First-principles data

When iron(III) selenide (Fe2Se3) (Cmc2_1, No. 36) is calculated with r2SCAN meta-GGA, the unit cell volume is 490.6 Å³ and the number of atoms in the cell is 20. We ran r2SCAN+rVV10 on C23H14O3 (P-1, No. 2) and found that its volume of the conventional unit cell (80 atoms) is 790.4 Å³. We ran MACE-MPA-0+D3(BJ) (machine-learned potential) on GeHfO4 (P312, No. 149) (remark: doubtful: it relaxed to a cell whose proportions differ from the given one's by over 8%) and found that its conventional cell volume is 274.8 Å³ and its number of formula units Z is 2. When GaAlBAs2P (P1) is calculated with HSE06 hybrid DFT, the unit cell volume (12 atoms) is 224.3 Å³.